Formula; Symmetry; Theory; Electric field gradient V_zz at Si [×10²¹ V/m²]; EFG asymmetry parameter η at the Si site; Electric field gradient V_zz at P [×10²¹ V/m²]; EFG asymmetry parameter η at the P site
Zr5Si2P2; #64; DFT-r2SCAN; 2.33; 0.42; 1.47; 0.93